| formula | space group | case | theory | remark | result |
|---|---|---|---|---|---|
| Ca2LaCu4Ga2 | C2/m | - | DFT-r2SCAN | - | interband ε2 at 0.5 eV 84; interband ε2 at 0.75 eV 49; interband ε2 at 1 eV 35; interband ε2 at 1.25 eV 26; interband ε2 at 1.5 eV 24; interband ε2 at 2 eV 12 |
| ordered K0.5Na0.5AlGe | P4mm | P = 4 GPa | DFT-r2SCAN | - | wavenumber of the lowest-lying optical phonon at the Brillouin zone centre (negative if imaginary) 81.83 cm⁻¹ |
| CuAsF6 | Fm-3m | - | DFT-r2SCAN | - | real dielectric function ε1(633 nm) 0.47; imaginary part of the dielectric function at 633 nm 4.4 |
| MoCuTeO6 | P2_12_12 | - | r2SCAN+rVV10 | - | magnetization 0.10 T |
| BiAlS | Cmc2_1 | (001)-plane biaxial strain: -3% | DFT-PBEsol | - | N(E) within ~0.2 eV of EF 0.134 states/eV per atom; half-trace of the in-plane stress tensor (compression negative) -3.201 GPa |
| In3Ti2Zr4C3 | C2/c | - | DFT-r2SCAN | - | Vzz(Ti) 3.18 ×10²¹ V/m²; quadrupole asymmetry parameter for titanium 0.14; magnitude of e²qQ/h at the Ti site 19.0 MHz; frequency of the uppermost Ti NQR line 4.06 MHz |
| In2Cs8O7 | P2_1/c | - | r2SCAN+rVV10 | - | dNN(In–O) 2.06 Å; dNN(Cs–O) 2.81 Å |
| NiPt7 | Fm-3m | - | EAM (force field) | without LO-TO splitting | highest-frequency Γ mode without LO–TO splitting 189 cm⁻¹ |